Simulation summary

Within r2SCAN meta-GGA, MgMnRh2 (Fm-3m) (remark: not the ground state) is found to have a unit cell volume (Z = 4) of 228.6 Å³. Hf4AlAsN2 (P-6m2) was studied in SCAN, where its unit cell volume (Z = 1) equals 121.3 Å³. Cd6S3SeTe2 (P3m1) was studied in DFT (PBEsol), where its unit cell volume (12 atoms) equals 339.8 Å³ and its volume per atom equals 28.32 Å³. Within DFT (PBEsol), MgZnSeTe (Pmm2) is found to have a unit cell volume (4 atoms) of 108.9 Å³. Within DFT-LDA, GaInAl2N4 (gallium indium aluminum nitride) (P2/m) is found to have a unit cell volume of 76.42 Å³ and a number of atoms in the cell of 8. Within MACE-MPA-0+D3(BJ) (machine-learned potential), SnSiO4 (I41md) is found to have a unit cell volume (24 atoms) of 243.2 Å³. Within DFT (PBEsol), intermetallic Pt3Ag2Cu2 (C2/m) is found to have a unit cell volume (14 atoms) of 202.4 Å³. Within HSE06 hybrid DFT, γ′-trinickel aluminide is found to have a unit cell volume of 44.44 Å³ and a number of formula units Z of 1. Al2GaB6 (R-3m) was studied in WC, where its unit cell volume (hexagonal axes) equals 238.4 Å³, its number of atoms in the cell equals 27 and its volume per atom equals 8.830 Å³. Within r2SCAN meta-GGA, intermetallic Nb2Ru5Al (Pmmm) is found to have a unit cell volume (Z = 1) of 117.5 Å³. Within r2SCAN-L, intermetallic MgZnAl (Imma) is found to have a unit cell volume (12 atoms) of 205.3 Å³ and a volume per atom of 17.11 Å³. Within PET-MAD-S 1.6 (machine-learned potential), MgSnN2 (P3m1) is found to have a unit cell volume (4 atoms) of 56.35 Å³ and a volume per atom of 14.09 Å³. intermetallic Y2Pt (Pnma) was studied in r2SCAN meta-GGA, where its unit cell volume (12 atoms) equals 302.2 Å³. intermetallic Hf2NbAu (P4/mmm) was studied in r2SCAN meta-GGA, where its unit cell volume equals 77.96 Å³ and its number of formula units Z equals 1. BaScAuSe3 (barium scandium gold selenide) (P21/m) was studied in PET-MAD-S 1.6 (machine-learned potential), where its unit cell volume (Z = 2) equals 311.9 Å³. Within r2SCAN meta-GGA, intermetallic FePt2Zn (Pmmm) is found to have a unit cell volume (4 atoms) of 56.32 Å³ and a volume per atom of 14.08 Å³. Within MACE-MPA-0 (machine-learned potential), CsAuO (Cmcm) (remark: doubtful: it relaxed to a cell whose proportions differ from the given one's by over 8%) is found to have a unit cell volume (Z = 4) of 402.5 Å³ and a volume per atom of 33.54 Å³. L12 ScAl3 (Pm-3m) was studied in r2SCAN meta-GGA, where its unit cell volume (Z = 1) equals 68.20 Å³. SrCaAlAsO6 (Cm) was studied in r2SCAN meta-GGA, where its unit cell volume equals 208.4 Å³ and its number of atoms in the cell equals 20. Within DFT (PBEsol), NaAcSeTe (R3m) is found to have a unit cell volume (hexagonal axes) of 390.2 Å³, a number of atoms in the cell of 12 and a volume per atom of 32.52 Å³. Cd2HgS2Te (Imm2) was studied in r2SCAN meta-GGA, where its unit cell volume (12 atoms) equals 342.7 Å³. Within r2SCAN meta-GGA, YbNiSiF (P4/nmm) is found to have a unit cell volume (8 atoms) of 119.6 Å³. Within r2SCAN meta-GGA, Ni3GeSe4 (Fmm2) is found to have a unit cell volume of 630.7 Å³ and a number of atoms in the cell of 32. Within PET-MAD-S 1.6 (machine-learned potential), In4SeS (Amm2) is found to have a unit cell volume of 310.7 Å³ and a number of formula units Z of 2. TlCu4S3 (thallium copper sulfide) (P4/mmm) was studied in HSEsol, where its unit cell volume (Z = 1) equals 135.8 Å³. Within r2SCAN meta-GGA, ZrTaW2Si2 (zirconium tantalum tungsten silicide) (Fmm2) is found to have a unit cell volume (Z = 4) of 378.6 Å³. Ti3Se (Cmcm) was studied in r2SCAN+rVV10, where its unit cell volume equals 258.3 Å³, its number of formula units Z equals 4 and its volume per atom equals 16.15 Å³. Within r2SCAN meta-GGA, YScN2 (R3m) is found to have a unit cell volume (hexagonal axes, 48 atoms) of 624.1 Å³. ThMg27B56 (thorium magnesium boride) (P6/m) was studied in r2SCAN meta-GGA, where its unit cell volume (Z = 1) equals 819.0 Å³. TiMoCo2Si2 (titanium molybdenum cobalt silicide) (Pmn21) was studied in r2SCAN meta-GGA, where its unit cell volume (12 atoms) equals 150.0 Å³. Within r2SCAN meta-GGA, intermetallic AuCu4 (I4/m) is found to have a unit cell volume of 127.4 Å³ and a number of atoms in the cell of 10. Within r2SCAN meta-GGA, CaNiGa3Ge (calcium nickel gallium germanide) (I4mm) is found to have a unit cell volume of 420.2 Å³, a number of formula units Z of 4 and a volume per atom of 17.51 Å³.